At the HSE06 level, vanadium on the silicon site neighboring sulfur on the carbon site in 4H-silicon carbide shows a complex binding energy (isolated defects minus complex) for Fermi energy at the valence band edge of 0.02 eV, a complex binding energy (isolated defects minus complex) for Fermi energy at mid-gap of 1.51 eV, a complex binding energy (isolated defects minus complex) for Fermi energy at the conduction band edge of 1.31 eV and a complex binding energy (isolated defects minus complex) for neutral pair from neutral constituents of 2.48 eV.